When Cu₃Si in Pmmn, No. 59 is calculated with r2SCAN, at 300 K with vibrations, the volume at 300 K with vibrations by r2SCAN is 11.84 Å³ per atom.